First-principles data

We ran r2SCAN+rVV10 on C₉H₁₄Cl₂OTi [P2₁] and found that its hole effective mass mh* at 22° from the (100) normal is 5.2 m_e, its hole effective mass along a direction 8° from [101̄] is 13 m_e and its b-axis hole effective mass is 25 m_e.